First-principles data

Ag2 Sr1 Te2 [P-3m1, #164] by HSE06 + spin-orbit coupling => intrinsic S at T = 900 K (DOS scattering model) -824 μV K⁻¹